Simulation summary

Within DFT-r2SCAN, BaAgIn2 [R3m] is found to have a barium electric field gradient (Vzz) of -4.80 ×10²¹ V/m², an electric field gradient asymmetry η at the barium nucleus of 0.00, a Ba quadrupolar coupling magnitude of 27.4 MHz, a highest NQR transition frequency for Ba of 13.7 MHz, a silver electric field gradient (Vzz) of 9.59 ×10²¹ V/m² and an electric field gradient asymmetry η at the silver nucleus of 0.00.